Li6PbSi2 in P-3m1 / DFT-PBEsol / total spin moment per formula unit 0.00 μB
kagome Fe3Sn2 in R-3m / r²SCAN+D3 / magnetic moment per formula unit 7.16 μB
Co2O(PO4) in C2/c / r²SCAN+U / magnetic moment per formula unit 0.00 μB
Gd3 Li4 Si4 in Immm / DFT-r2SCAN / magnetic moment per formula unit 0.00 μB
F27 Ti7 in C2/m / r²SCAN+U / magnetic moment per formula unit 0.00 μB
Bi1 Co1 O6 Sr2 in P-1 / r²SCAN+U / magnetic moment per formula unit 0.00 μB
NaPdZr2F11 in C2/m / DFT-PBE / magnetic moment per formula unit 0.00 μB
Sb5As3O12 in P1 / DFT-PBE / magnetic moment per formula unit 0.00 μB
chalcopyrite BeSnAs2 in I-42d / DFT-r2SCAN / total spin moment per formula unit 0.00 μB
Hg1 Se2 in Pa-3 / r²SCAN+rVV10 / net magnetic moment per formula unit 0.00 μB
Mo1 Sb1 Ta1 Te3 in Pmn2_1 / r²SCAN+D4 / magnetic moment 0.00 μB per formula unit
ZrCrNbN3 in Imm2 / DFT-PBEsol (remark: another spin order may be lower) / magnetic moment per formula unit 2.04 μB
Fe1 Pt6 Zn1 in P4/mmm / MS-PBEl / net magnetic moment 4.27 μB/formula unit
Ba2 Ca13 O48 Tc2 Ti15 in P1 / DFT-r2SCAN (remark: the magnetic order is undecided) / net moment 2.00 μB per formula unit
Ca2MnH6 in Fm-3m / DFT-r2SCAN / net moment per formula unit 0.00 μB
In4AsP3 in I-42m / DFT-HSE06 / net moment per formula unit 0.00 μB